First-principles data

With SevenNet-0 (machine-learned potential), we obtain for delta′-NbN [P6₃/mmc, #194] (+1% biaxial strain in the (0001) plane) an E(ε) − E(0) of 2.599 meV/atom and an avg. in-plane stress (+ = tension) of 3.883 GPa.
Calculations on vacancy-ordered double perovskite Cs₂TeI₆ (+0.8% biaxial strain in the (001) plane) with PBEsol yield an E(ε) − E(0) of 0.230 meV/atom and an avg. in-plane stress (+ = tension) of 0.122 GPa.
With CHGNet 0.3.0 (machine-learned potential), we obtain for MgO (+4.5% shear strain between [001] and [110]) an E(ε) − E(0) of 5.318 meV/atom and a σ_shear of 3.953 GPa.
Calculations on rock-salt BaSe [Fm3̄m, #225] (-2% biaxial strain in the (001) plane) with SevenNet-0+D3(BJ) (machine-learned potential) yield an E(ε) − E(0) of 9.617 meV/atom and an avg. in-plane stress (+ = tension) of -2.269 GPa.
Calculations on cubic KTaO₃ (+1.5% biaxial strain in the (001) plane, other dimensions held) with rev-vdW-DF2 yield an E(ε) − E(0) of 8.896 meV/atom and an avg. in-plane stress (+ = tension) of 7.098 GPa.
Calculations on ordered Zr₀.₂Ti₀.₈N [I4/m, #87] (-2.4% uniaxial strain along [100]) with PET-MAD-S 1.6 (machine-learned potential) yield an E(ε) − E(0) of 8.469 meV/atom and a uniaxial stress (tension positive) of -11.23 GPa.
With PET-MAD-S 1.6+D3(BJ) (machine-learned potential), we obtain for brucite MgH2O2 [P-3m1] (+3.6% shear strain between [11-20] and [1-100]) an E(ε) − E(0) of 1.971 meV/atom and a σ_shear of 2.296 GPa.
Calculations on 6H-SiC [P6₃mc, #186] (-0.8% uniaxial strain along [0001]) with PET-OMAD-S (machine-learned potential) yield an E(ε) − E(0) of 1.046 meV/atom and a uniaxial stress (tension positive) of -4.112 GPa.
With r2SCAN, we obtain for ordered Si₀.₅Ge₀.₅ [P3̄m1, #164] (+3.6% uniaxial strain along [0001]) an E(ε) − E(0) of 15.76 meV/atom and a uniaxial stress (tension positive) of 6.530 GPa.
With PBE+D3(BJ), we obtain for ordered ZnS₀.₅Se₀.₅ [P4̄m2, #115] (+1.5% biaxial strain in the (001) plane) an E(ε) − E(0) of 2.150 meV/atom and an avg. in-plane stress (+ = tension) of 1.155 GPa.
Calculations on K₅AgS₃ [P6̄2m, #189] (+3% biaxial strain in the (0001) plane, other dimensions held) with MACE-MPA-0 (machine-learned potential) yield an E(ε) − E(0) of 9.461 meV/atom and an avg. in-plane stress (+ = tension) of 1.329 GPa.
Calculations on ScInGa2O6 [R3] (-1% uniaxial strain along [1-100]) with SevenNet-0 (machine-learned potential) yield an E(ε) − E(0) of 0.678 meV/atom and a uniaxial stress (tension positive) of -1.925 GPa.
Calculations on C [Fd3̄m, #227] (+1.8% shear strain between [110] and [001]) with MEAM (force field) yield an E(ε) − E(0) of 2.605 meV/atom and a σ_shear of 8.245 GPa.
With EAM (force field), we obtain for γ-TiAl [P4/mmm] (-0.8% uniaxial strain along [110]) an E(ε) − E(0) of 0.399 meV/atom and a uniaxial stress (tension positive) of -0.953 GPa.
Calculations on Mg₂Si [Fm3̄m, #225] (-2.4% uniaxial strain along [111]) with r2SCAN yield an E(ε) − E(0) of 4.735 meV/atom and a uniaxial stress (tension positive) of -3.035 GPa.
With GFN1-xTB (tight binding), we obtain for cubic BAs [F4̄3m, #216] (-2.25% uniaxial strain along [110]) an E(ε) − E(0) of 6.854 meV/atom and a uniaxial stress (tension positive) of -7.644 GPa.
With PBE, we obtain for rutile GeO₂ (-1.2% biaxial strain in the (001) plane) an E(ε) − E(0) of 2.646 meV/atom and an avg. in-plane stress (+ = tension) of -3.642 GPa.
Calculations on cubic BN (-3% biaxial strain in the (001) plane) with SevenNet-0+D3(BJ) (machine-learned potential) yield an E(ε) − E(0) of 21.06 meV/atom and an avg. in-plane stress (+ = tension) of -20.18 GPa.
Calculations on SnSi₅Ge₆ [C2, #5] (+2% biaxial strain in the (010) plane, other dimensions held) with PBEsol yield an E(ε) − E(0) of 9.303 meV/atom and an avg. in-plane stress (+ = tension) of 3.197 GPa.
Calculations on CoNi₃Si₈ [Pmmm, #47] (+2.25% shear strain between [001] and [100]) with LDA yield an E(ε) − E(0) of 0.537 meV/atom and a σ_shear of 0.696 GPa.
Calculations on purple gold (AuAl₂) (+0.8% biaxial strain in the (110) plane) with PET-OMat-S (machine-learned potential) yield an E(ε) − E(0) of -0.049 meV/atom and an avg. in-plane stress (+ = tension) of -0.013 GPa.
With PBE+D4, we obtain for CaCd₂P₂ [P3̄m1, #164] (-1.2% biaxial strain in the (0001) plane) an E(ε) − E(0) of 2.896 meV/atom and an avg. in-plane stress (+ = tension) of -1.777 GPa.
Calculations on zinc-blende AlP [F4̄3m, #216] (+2.4% biaxial strain in the (001) plane) with PBE+D3 yield an E(ε) − E(0) of 9.149 meV/atom and an avg. in-plane stress (+ = tension) of 2.896 GPa.
With PBEsol, we obtain for Na₄AgAlSn₂ [C2/m, #12] (+2% uniaxial strain along [001]) an E(ε) − E(0) of 1.133 meV/atom and a uniaxial stress (tension positive) of 0.797 GPa.
Calculations on half-Heusler HfNiSn (+2.4% biaxial strain in the (001) plane) with PET-OMAD-S (machine-learned potential) yield an E(ε) − E(0) of 16.70 meV/atom and an avg. in-plane stress (+ = tension) of 5.851 GPa.
Calculations on ordered In₀.₂₅Ga₀.₅Al₀.₂₅P [Pm, #6] (-2% uniaxial strain along [001]) with MACE-MPA-0 (machine-learned potential) yield an E(ε) − E(0) of 2.887 meV/atom and a uniaxial stress (tension positive) of -2.057 GPa.
With PBEsol, we obtain for rock-salt SrTe [Fm3̄m, #225] (-1% uniaxial strain along [001]) an E(ε) − E(0) of 1.035 meV/atom and a uniaxial stress (tension positive) of -0.896 GPa.
Calculations on Sc₂O₃ [R3̄c, #167] (-3% uniaxial strain along [1-100]) with r2SCAN yield an E(ε) − E(0) of 8.053 meV/atom and a uniaxial stress (tension positive) of -7.337 GPa.
With PET-OMat-S+D3(BJ) (machine-learned potential), we obtain for ZnSe (-2% biaxial strain in the (001) plane) an E(ε) − E(0) of 4.410 meV/atom and an avg. in-plane stress (+ = tension) of -1.591 GPa.
With BKS (force field), we obtain for stishovite (SiO₂) [P4₂/mnm, #136] (-3.6% uniaxial strain along [110]) an E(ε) − E(0) of 21.60 meV/atom and a uniaxial stress (tension positive) of -26.16 GPa.
Calculations on CsO [Immm, #71] (+1.2% biaxial strain in the (001) plane) with r2SCAN yield an E(ε) − E(0) of 0.899 meV/atom and an avg. in-plane stress (+ = tension) of 0.593 GPa.
With spline MEAM (force field), we obtain for W (-3% biaxial strain in the (001) plane, other dimensions held) an E(ε) − E(0) of 71.13 meV/atom and an avg. in-plane stress (+ = tension) of -25.06 GPa.